According to DFT-r2SCAN, AuIn$_4$Sb (No. 166) has a unit cell volume (hexagonal axes) of 493.1 Å³ and a number of atoms in the cell of 18.
At the MACE-MPA-0+D3(BJ) (machine-learned potential) level, CaPbTi$_2$O$_6$ (No. 99) shows a unit cell volume of 121.8 Å³ and a number of formula units Z of 1.
At the DFT-PBEsol level, Mn$_2$Co$_3$PtNi$_2$ (No. 65) shows a unit cell volume (16 atoms) of 178.6 Å³.
According to DFT-PBEsol, Ti$_3$Ag$_5$ (No. 123) has a unit cell volume (Z = 1) of 132.2 Å³.